DFT results

* Cu2SiTe4 (I-42m): r²SCAN+rVV10 resistivity times mean free path along worst axis 24.0 ×10⁻¹⁶ Ω m²
* V2NiRu (P4/mmm, No. 123): r2SCAN resistivity times mean free path along worst axis 11.1 ×10⁻¹⁶ Ω m²